Simulation summary

Compound & Space group & Case & Method & Electronic specific heat coefficient C_el/T [mJ/(mol K²)] \\
\hline
MoPt & P-6m2 & - & PBEsol+DMFT & 3.884 \\
Ti4ZrN4 & I4/m, #87 & - & PBEsol+DMFT & 10.485 \\
CrIrTe & Cmcm & +3.6% shear strain between [010] and [001] & PBEsol+DMFT & 3.444 \\
CoPtSi4 & P4/mmm, #123 & at p = 3 GPa & PBEsol+DMFT & 3.048 \\
MoPAs & Cmc21 & - & PBEsol+DMFT & 1.419 \\
Pd2PtSn & P4/mmm, #123 & (001) biaxial strain, ε = -1.5% & PBEsol+DMFT & 1.876 \\
Ta2WFe & P4/mmm, #123 & - & PBEsol+DMFT & 13.120 \\
SrNi2Si2(1 0 1) & I4/mmm, #139 & 3.7-Å-thick slab & PBEsol+DMFT & 5.835 \\